1. Ca6P2NBr3 (C2/m): r2SCAN+rVV10 energy separation between the two highest valence bands 0.01 eV
2. InTa4C2As (P-6m2), neutral arsenic vacancy defect (Vac_As), simulation box of 32 atoms: PBEsol electronic DOS in a window of about ±0.4 eV centered on the Fermi energy 0.395 states/eV per atom
3. KPO2NH (R-3): r2SCAN highest polar LO phonon frequency 3326 cm^-1
4. AuTe2S (P-1): HSE06 calculated band-gap energy 0.00 eV
5. InGa2Sb3 (Cc), Sb on Ga's site, site 4a at 0.0 0.42 -0.0: HSE06 (remark: further charges may be stable) (+2/+1) charge transition level above the VBM 0.49 eV, (+2/+1) charge transition level below the CBM 0.15 eV
6. PbBa2B6O12 (R-3c): HSE06 calculated minimum direct band gap 5.59 eV, calculated energy gap including spin-orbit interaction 5.01 eV, calculated minimum direct band gap with spin-orbit coupling 5.17 eV
7. Ca3AgZn (P21/m): r2SCAN second-order elastic constant C11 41.9 GPa, second-order elastic constant C12 28.4 GPa, second-order elastic constant C13 20.1 GPa, second-order elastic constant C22 47.4 GPa, second-order elastic constant C23 25.7 GPa, second-order elastic constant C33 42.0 GPa
8. ZnTi3C (Pm-3m): r2SCAN electric field gradient V_zz at Ti -12.6 ×10²¹ V/m², quadrupole asymmetry parameter for titanium 0.00, abs(C_Q) for Ti 75.3 MHz, highest Ti NQR frequency 16.1 MHz, electric field gradient V_zz at Zn 0.00 ×10²¹ V/m², electric field gradient V_zz at C 0.00 ×10²¹ V/m²
9. PdNiCo2Hf4 (Pmm2): PET-OMat-S (machine-learned potential) heat of formation -0.49 eV atom⁻¹
10. SnTi2O6 (C2/m): B3LYP calculated minimum direct band gap 4.23 eV, calculated energy gap including spin-orbit interaction 4.16 eV, calculated density 4.80 g cm⁻³, energy relative to competing phases 69 meV/atom
11. PdCrO4 (Cmmm): r2SCAN shifted to the HSE06 gap refractive index in the long-wavelength limit 3.21, clamped-ion dielectric permittivity ε(∞) 10.3, real part of the complex refractive index at 589 nm 3.84, Δn(λ → ∞) 0.431, birefringence (λ = 589 nm) 0.758, direct absorption onset at α = 1 μm⁻¹ 1.88 eV
12. Zn3IrLa4 (P4/mmm): HSE06 heat of formation -0.43 eV atom⁻¹
13. Ga5W2(1 0 0) surface (P4/mbm), top layer half a plane of Ga, then Ga and Ga and, on the other side, top layer half a plane of Ga, then W: r2SCAN average surface energy 1.45 J m-2, directionally averaged mean tensile surface stress f 2.7 N/m
14. HfFe4Al (F-43m): r2SCAN calculated band-gap energy 0.00 eV
15. Mg2TeSe (P4/mmm), 1 + 1 superlattice: RPA@r2SCAN heat of formation -1.23 eV atom⁻¹
16. NiVC (P-62m): r2SCAN calculated density 7.498 g cm⁻³, average distance from each atom to its closest neighbor 2.098 Å, unit-cell parameter a 5.433 Å, c 3.162 Å, mean distance between the vanadium site and the 11 closest atoms 2.376 Å
17. cubic AgCl(110) grown on orthorhombic Sc2Se3(001): r2SCAN+rVV10 work of separation W_sep 1.18 J m-2, minimum atom–atom distance between film and substrate 2.63 Å, interface dipole potential 0.722 eV
18. Hf4BN2(0 0 1) surface (C2/m): r2SCAN (remark: on (001), with the saddle 0.69 eV below the gas) kinetic barrier to dissociative adsorption of NH3 gas with the r2SCAN meta-GGA 0.00 eV
19. RbHS (Cmcm), +1% (001) biaxial strain: r2SCAN lowest zone-centre optic mode frequency (negative when imaginary) 47.69 cm^-1, ⟨ε_∞⟩ 2.676, directionally averaged long-wavelength refractive index 1.636
20. BaHfS3 (P4/mbm): r2SCAN electron effective mass 0.31 mₑ
21. cubic GaAs(110)/tetragonal AlGaAs2(100) [zincblende (110)] heterointerface: HSE06 (remark: not checked against measurements) valence band step from AlGaAs2 to GaAs 0.26 eV, conduction band step from AlGaAs2 to GaAs -0.17 eV [experiment: the interface of GaAs with Ga0.5Al0.5As: valence band offset 210 meV (in size, deduced from two-dimensional hole gas at modulation-doped heterojunction)]
22. BaBe2Si2O7 (Pmn21): r2SCAN Frohlich constant for electrons 2.76, e⁻ polaron binding energy 158 meV, e⁻ polaron eff. mass 0.79 mₑ, Fröhlich electron-phonon coupling parameter for holes 10.4, effective longitudinal optical phonon frequency 55 meV
23. InBaF5 (Immm): r2SCAN electric field gradient V_zz at Ba 13.2 ×10²¹ V/m², quadrupole asymmetry parameter for barium 0.02, abs(C_Q) for Ba 75.1 MHz, highest Ba NQR frequency 37.5 MHz, electric field gradient V_zz at In -9.47 ×10²¹ V/m², quadrupole asymmetry parameter for indium 0.91
24. Cu2ZnGeS2Se2 (Fmm2): OFR2 (remark: doubtful: it includes the strain energy of another functional's geometry) heat of formation -0.44 eV atom⁻¹